When C22H34CoN2O20Zn (P-1) is calculated with r2SCAN+U+rVV10, the m*_DOS (electrons) is 6.1 mₑ, the Nc at room temperature is 3.8e+20 cm⁻³, the splitting between the lowest CB and the next like-spin CB is 0.01 eV, the energy distance to the bottom of the conduction band of opposite spin is 0.00 eV, the density of states effective mass of holes is 9.8 mₑ and the effective DOS Nv (T = 300 K) is 7.8e+20 cm⁻³. When orthorhombic SnAgYS3 (Pnma, orthorhombic) is calculated with r2SCAN, the shortest Ag–S distance is 2.53 Å, the shortest Sn–S distance is 2.61 Å and the shortest Y–S distance is 2.74 Å. When trigonal SbTe (P-3m1, trigonal) is calculated with HSE06, the theoretical band gap in the presence of spin-orbit coupling is 0.00 eV. We ran r2SCAN on tetragonal Pd2SrAs2 (I4/mmm, tetragonal) and found that its product of resistivity and electron mean free path along the least favourable axis is 46.3 ×10⁻¹⁶ Ω m². When the random-alloy phase of V0.733Ta0.267B (Cmcm, orthorhombic) is calculated with r2SCAN, the cell volume per atom is 10 Å³/atom. When monoclinic Sn2InAu2 (P21/m, monoclinic) is calculated with r2SCAN, the σ_abs/V for a small spherical nanoparticle in water at λ = 400–700 nm is 8.8 μm²/μm³ and the σ_abs/V for a small spherical nanoparticle in water at λ = 700–1350 nm is 2.1 μm²/μm³. We ran HSE06 on triclinic MnLaF6 (P-1, triclinic) and found that its largest atomic magnetic moment is 3.24 μB, its net magnetization is 0.00 T and its E(lowest non-FM order) − E(FM) is -12 meV per magnetic atom. We ran HSE06 on the neutral point defect Au(Ge) in monoclinic Au3SrGe (C2/m, monoclinic) (supercell size: 30 atoms, reference: pure elements) (remark: doubtful: it includes the strain energy of another functional's geometry) and found that its formation energy is 0.5 eV. We ran HSE06 on the point defect Mo(V) in orthorhombic VCa2O4Cl (Pbcm, orthorhombic) and found that its (+1/0) charge transition level above the VBM is 3.56 eV and its (+1/0) charge transition level below the CBM is 1.37 eV. We ran r2SCAN with HSE06 band edges on La on Pb's site in Pb2ZrTiO6 (R3m) (site 3a at 0 0 0.5, in the growth that favours it most) (remark: further charges may be stable) and found that its defect formation energy E^f for a mid-gap Fermi level is -0.11 eV. We ran BLYP on Ge substituting for Nb in Nb2C (P-3m1) (1 in 18) and found that its near-Fermi-level density of states (DOS, window half-width ≈ 0.4 eV) is 0.469 states/eV per atom. When monoclinic Cu2SiTe3 (Cc, monoclinic) is calculated with r2SCAN's bands fitted to HSE06's (with spin-orbit coupling), the electronic band gap used (HSE06 hybrid functional, spin-orbit effects included) is 0.83 eV. We ran HSE06 on monoclinic CaCr3O13P3 (P21/m, monoclinic) and found that its cell volume per atom is 12 Å³/atom. When monoclinic BP4S3Br3 (P21/m, monoclinic) is calculated with r2SCAN+rVV10, the Pugh ratio (K/G) is 1.46, the longitudinal speed of sound is 2.94 km/s, the transverse elastic wave velocity vt is 1.76 km/s, the average sound velocity is 1.94 km/s, the θ_Debye is 197 K and the minimum lattice thermal conductivity is 0.42 W/m·K. When monoclinic Pd2MgBa2 (C2/m, monoclinic) is calculated with r2SCAN, the reflectance at 450 nm is 40 %, the reflectance at 550 nm is 45 %, the reflectance at 633 nm is 46 % and the reflectance at 650 nm is 46 %. We ran r2SCAN+rVV10 with HSE06 band edges on the point defect O(S) in 2H-SnS2 (P-3m1, trigonal) and found that its number of unpaired spins in charge state +1 is 1 and its number of unpaired spins in charge state 0 is 0.00. When KNaNpO3 (P21/m) is calculated with r2SCAN, the m*_DOS (electrons) is 11 mₑ, the Nc at room temperature is 9.2e+20 cm⁻³, the splitting between the lowest CB and the next like-spin CB is 0.00 eV, the energy distance to the bottom of the conduction band of opposite spin is 0.36 eV, the effective mass of holes is 12 mₑ and the density of states effective mass of holes is 9.1 mₑ. We ran r2SCAN on hexagonal Ni3C (P6322, hexagonal) and found that its σ_abs/V for a small spherical nanoparticle in water at λ = 400–700 nm is 17 μm²/μm³ and its σ_abs/V for a small spherical nanoparticle in water at λ = 700–1350 nm is 6.5 μm²/μm³. When rhombohedral AlZr6O (R-3, rhombohedral) is calculated with r2SCAN, the E_form is -0.8 eV per atom. When cubic YbNaFr2Cl6 (Fm-3m, cubic) is calculated with r2SCAN+rVV10, the Vzz(Fr) is -0.20 ×10²¹ V/m², the EFG asymmetry parameter η at the Fr site is 0.00, the Vzz(Na) is -0.009 ×10²¹ V/m², the EFG asymmetry parameter η at the Na site is 0.00, the absolute value of eQV_zz/h at the sodium nucleus is 0.024 MHz and the highest pure quadrupole resonance frequency of sodium is 0.012 MHz. When B19 RhMo (Pmma, orthorhombic) (at 300 kelvin) is calculated with r2SCAN, the median free path of the heat carriers is 26 nm, the v_median of heat-carrying phonons is 2.2 km/s and the median lifetime of the phonons responsible for heat conduction is 12 ps. We ran r2SCAN+SOC on mobile electrons in rock-salt ScN (remark: The undoped crystal's own electrons and holes change the coefficient by 10 μV/K or more up to 10¹⁹ per cm³ at 600 K and up to 10¹⁹ at 900 K, and the second set's often at heavier doping and lower temperature too. Those values hang on the gap, and on giving electrons and holes the same relaxation time. r2SCAN usually makes a gap too narrow. HSE06 gives these bands a gap of 0.91 eV) and found that its (S²σ/τ)_max at room temperature is 10 ×10¹⁰ W/(m K² s), its (S²σ/τ)_max at T = 600 K is 28 ×10¹⁰ W/(m K² s) and its (S²σ/τ)_max at T = 900 K is 49 ×10¹⁰ W/(m K² s). We ran r2SCAN+rVV10 on tetragonal ordered Mg0.2Hg0.8S (I-4m2, tetragonal) and found that its axial strain εa (%) at a volume strain of 1% is 0.31 and its percent c-axis strain at 1% volumetric strain is 0.38. We ran r2SCAN with HSE06 band edges on the point defect V(Zn) in orthorhombic Ga2ZnO4 (Imma, orthorhombic) (remark: further charges may be stable) and found that its number of unpaired spins in charge state 0 is 0.00, its number of unpaired spins in charge state -1 is 1 and its number of unpaired spins in charge state -2 is 0.00. When YSi2(10-10) [P6/mmm] on MgB7(010) [Imma] is calculated with r2SCAN+rVV10 (remark: this method failed a lab check: work of separation), the work of separation per unit area is 2.07 J m-2. We ran r2SCAN on BaTeSe2 (P4mm) (+2% biaxial strain in the (001) plane) (remark: doubtful: the k-points may have missed a band edge, or a crossing of bands) and found that its near-Fermi-level density of states (DOS, window half-width ≈ 0.2 eV) is 0.054 states/eV per atom. When O on F's site in Ge3F8 (P21/c) (site 4e at 0.02 0.56 0.36) is calculated with r2SCAN+rVV10 with HSE06 band edges, the zero-phonon line (ZPL) for electron capture at q = 0 is 3.50 eV, the Franck–Condon relaxation energy on electron trapping by the 0 charge state is 1.70 eV, the average vibrational quantum for electron capture by a centre of charge 0 is 56 meV, the classical nonradiative multiphonon (NMP) barrier for electron capture in charge state 0 is 0.48 eV, the luminescence peak if a centre of charge 0 captures an electron radiatively is 1.80 eV and the emission linewidth at room temperature for electron capture by the 0 charge state is 0.81 eV. When Nb substituting for Mo in MoRu5 (Amm2) (1 in 6) is calculated with PBEsol, the near-Fermi-level density of states (DOS, window half-width ≈ 0.4 eV) is 0.870 states/eV per atom. When Au2SnS3 (Cmc21) is calculated with r2SCAN+SOC, the undoped a-axis Seebeck coefficient at 900 K is -132 μV K⁻¹, the undoped b-axis Seebeck coefficient at 900 K is -526 μV K⁻¹ and the thermoelectric power of the undoped crystal parallel to the c axis at 900 K is 175 μV K⁻¹. We ran r2SCAN on Bi2V3S6 (P63/mcm) and found that its density of electronic states at εF is 0.11 per eV per atom. We ran r2SCAN+rVV10 on orthorhombic SnCuCsSe3 (Cmcm, orthorhombic) and found that its theoretical electronic band gap is 0.0 eV. We ran r2SCAN on monoclinic Ge3Si4C3 (Cm, monoclinic) ((100) in-plane biaxial strain of +1%) and found that its cell parameter a is 18.27 Å, its unit cell dimension b is 3.384 Å, its unit-cell parameter c is 4.854 Å, its mass density is 4.201 g/cc, its mean distance to the closest neighbouring atom is 2.019 Å and its shortest center-to-vertex distance in the C coordination polyhedron is 1.897 Å.